According to r²SCAN, the (101) surface plane of beryllium zinc tin arsenide (BeZnSn₂As₄) (I4̄) (outermost layer a half layer of Zn, subsurface As, from the bulk band edges) has a surface electron affinity χ of 4.07 eV. According to r²SCAN, the (100) surface of MnSc2Se4 (Fd-3m) (ending in half a plane of Mn over Sc2Se4, from the bulk band edges) has a surface electron affinity χ of 4.41 eV. At the HSE06 level, an aluminum chloride(010) slab (C2/m) (outermost layer a half layer of Cl, subsurface Al, from the bulk band edges) shows a surface electron affinity χ of 3.17 eV. According to LDA, a BGa₄P₅(112̄0) slab (R3m) (t_film = 3.7 Å) has a surface electron affinity χ of 4.00 eV. According to HSE06, the (102) surface plane of silver copper indium sulfide (AgCuIn₂S₄) (I4̄2m) (outermost layer S, subsurface AgCuIn₂S₂, from the bulk band edges) has a surface electron affinity χ of 4.92 eV. According to r²SCAN, a (110)-oriented slab of vanadium cobalt arsenide (VCoAs) (slab thickness of about 8 Å, indexed in the ordered cell, Co atoms nearest the surface replaced with Ir) has an electron affinity χ of 4.76 eV. According to HSE06, the (001) surface plane of strontium cobalt fluoride (Sr₂CoF₆) (P2₁/c) (outermost layer F, subsurface Sr₂F₂, from the bulk band edges) has a surface electron affinity χ of 2.13 eV. At the sX-LDA level, a freestanding sheet of GaInSSe₂ (remark: doubtful) shows an electron affinity χ of 4.22 eV. At the HSE06 level, the (010) surface plane of strontium aluminum arsenide (Sr₅Al₂As₆) (Pbam) (outermost layer a half layer of Sr, subsurface Sr and As, from the bulk band edges) shows a surface electron affinity χ of 1.84 eV. At the HISS+SOC level, the (100) surface plane of strontium cobalt nitride (SrCo₂N₂) (I4/mcm) (t_film = 12.0 Å) shows a surface electron affinity χ of 2.65 eV. According to HSE06, a EuKNaNbO₅(101) slab (P4/nmm) (outermost layer a half layer of Na, subsurface 2 O, from the bulk band edges) has a surface electron affinity χ of 1.95 eV. At the HSE06 level, a FO₇Ta₃(100) slab (Cmmm) (outermost layer 2 O, subsurface Ta₃O₃F, from the bulk band edges) shows a surface electron affinity χ of 4.99 eV.